## PtS2Cl2 (C2/m, No. 12)
PET-MAD-S 1.6+D3(BJ) (machine-learned potential) results
cell volume V (Z = 2): 207.3 Å³
volume per atom: 20.73 Å³

## L10 CoPt (P4/mmm)
EAM (force field) results
volume of the conventional unit cell: 25.76 Å³
number of atoms in the cell: 2

## Ti2IrGa (F-43m)
r2SCAN results
unit cell volume (Z = 4): 239.4 Å³
volume per atom: 14.96 Å³

## full-Heusler SnMnCo2
PBE results
volume of the conventional unit cell: 214.7 Å³
number of atoms in the cell: 16

## BiCuS2 (Pnma)
r²SCAN+D4 results
volume of the unit cell (Z = 4): 346.2 Å³

## Zn2Au2PdNi3 (Fmmm, No. 69)
r2SCAN results
volume of the conventional unit cell (32 atoms): 431.3 Å³
volume per atom: 13.48 Å³

## Al2CaP2 (R-3m, No. 166)
LDA results
conventional cell volume (hexagonal axes, Z = 3): 306.2 Å³

## MnAsO3 (R3m)
PBEsol results
unit cell volume (hexagonal axes, Z = 3): 187.4 Å³

## Rh2Te (I4/mmm)
PBE results
unit cell volume: 111.1 Å³
number of formula units Z: 2

## cupric iodide (P4/mmm, No. 123)
LDA results
volume of the unit cell (Z = 1): 108.0 Å³

## Hg3PoF6 (R-3, No. 148)
optB86b-vdW results
cell volume (hexagonal axes, Z = 3): 577.8 Å³

## Ru4SiGe (Pmc21)
BEEF-vdW results
cell volume V: 165.1 Å³
number of atoms in the cell: 12
volume per atom: 13.76 Å³

## Zn2AgCuRb2Se4 (C2/m, No. 12)
PET-MAD-S 1.6 (machine-learned potential) results
unit cell volume (Z = 2): 538.7 Å³

## NbYSe2Br5 (F222, No. 22)
r²SCAN+D4 results
volume of the unit cell (72 atoms): 2277 Å³
volume per atom: 31.62 Å³

## Sc3Bi2Na2F17 (P-1, No. 2)
r²SCAN+rVV10 results
conventional cell volume: 363.1 Å³
number of atoms in the cell: 24

## 8H-zinc sulphide
PET-OMAD-S (machine-learned potential) results
unit-cell volume (16 atoms): 307.6 Å³
volume per atom: 19.22 Å³

## bismuth telluride iodide (P3m1, No. 156)
r²SCAN+rVV10 results
unit cell volume: 115.3 Å³
number of atoms in the cell: 3
volume per atom: 38.43 Å³

## hcp lutetium
OFR2 results
conventional cell volume: 56.18 Å³
number of atoms in the cell: 2

## CuGaI2Br2 (P-4)
r²SCAN+rVV10 results
volume of the conventional unit cell (12 atoms): 381.2 Å³

## D0a Ni3Ta
PET-OMat-S (machine-learned potential) results
volume of the unit cell (Z = 2): 98.26 Å³

## NiNd2Sb2 (P-4m2, No. 115)
r2SCAN results
volume of the unit cell (5 atoms): 133.8 Å³

## CaBaSi (Pnma, No. 62)
r²SCAN+D3(BJ)-ATM results
unit cell volume (12 atoms): 390.1 Å³
volume per atom: 32.51 Å³

## ZrLaO2 (P2/c, No. 13)
r2SCAN results
unit cell volume: 1433 Å³
number of formula units Z: 20

## mercury indium selenide (Aem2, No. 39)
MACE-MPA-0 (machine-learned potential) results
cell volume: 860.1 Å³
number of formula units Z: 4
volume per atom: 30.72 Å³

## HgCd3Te4 (Pm-3m, No. 221)
PET-OMat-S (machine-learned potential) results
cell volume: 231.0 Å³
number of formula units Z: 1

## YAgCu (I4mm)
HSE06 results
unit cell volume: 119.1 Å³
number of atoms in the cell: 6

## barite-type lead(II) sulfate
r²SCANh results
cell volume: 318.7 Å³
number of formula units Z: 4
volume per atom: 13.28 Å³

## RbCdP (P-6m2)
HSE06 results
cell volume V (Z = 1): 91.89 Å³
volume per atom: 30.63 Å³

## CuPt4Cd3 (I4/mmm, No. 139)
PET-OMAD-S (machine-learned potential) results
cell volume V (Z = 2): 253.3 Å³

## CuScBaTe3 (Cmcm, No. 63)
PET-MAD-S 1.6 (machine-learned potential) results
cell volume V (Z = 4): 707.1 Å³

## Zn3Mg2Se3TeS (Cm, No. 8)
PET-OMat-S (machine-learned potential) results
unit cell volume: 506.4 Å³
number of formula units Z: 2

## KC2N3 (Cm)
r²SCAN+rVV10 results
unit cell volume: 459.7 Å³
number of atoms in the cell: 36